First-principles data

formula; symmetry; method; result
TaW4; I4/m, #87; HISS; "volume of the conventional unit cell (Z = 2) 160.8 Å³; volume per atom 16.08 Å³"
NaBa4Y2B8O18IBr2; P42nm; r2SCAN meta-GGA; "volume of the conventional unit cell 1109 Å³; number of formula units Z 2; volume per atom 15.40 Å³"
Y8O3N3; C222; MACE-MPA-0 (machine-learned potential); "volume of the conventional unit cell 468.3 Å³; number of atoms in the cell 28"
TcO2 (technetium dioxide); P4_2/mnm, #136; MACE-MPA-0 (machine-learned potential); "volume of the conventional unit cell (Z = 2) 64.62 Å³; volume per atom 10.77 Å³"
Sr4PbTe5; I4/m, #87; SevenNet-l3i5 (machine-learned potential); volume of the conventional unit cell (Z = 2) 756.0 Å³
Sc2MgGaN; P4/mmm; r2SCAN meta-GGA; volume of the conventional unit cell (5 atoms) 80.70 Å³
CeNiHg; P-62m; r²SCAN+rVV10; volume of the conventional unit cell (Z = 3) 179.7 Å³
MgCd2Zn3O6; R3, #146; PET-OMat-S (machine-learned potential); "volume of the conventional unit cell (hexagonal axes) 496.9 Å³; number of formula units Z 3; volume per atom 13.80 Å³"
Sr3CaAu2P2; Cm, #8; HSE06 hybrid DFT; "volume of the conventional unit cell 499.4 Å³; number of formula units Z 2"
Hf2AuCu; P4/mmm, #123; r2SCAN meta-GGA; volume of the conventional unit cell (4 atoms) 72.04 Å³
Rb2SrBeH6; P1, #1; r2SCAN meta-GGA; volume of the conventional unit cell (Z = 8) 1306 Å³
PbHg3Te4; Pm, #6; r2SCAN meta-GGA; volume of the conventional unit cell (Z = 1) 308.8 Å³
Ba3SeO6; R-3, #148; r²SCAN+rVV10; "volume of the conventional unit cell (hexagonal axes, Z = 3) 469.2 Å³; volume per atom 15.64 Å³"
NaV4O8; C2/m, #12; PBE+U; "volume of the conventional unit cell 357.2 Å³; number of formula units Z 2; volume per atom 13.74 Å³"
MoTe4Br; P-1, #2; r²SCAN+D3(BJ); "volume of the conventional unit cell 364.7 Å³; number of atoms in the cell 12"
Mg2OsH6; Fm-3m, #225; DFT (PBEsol); volume of the conventional unit cell (36 atoms) 289.2 Å³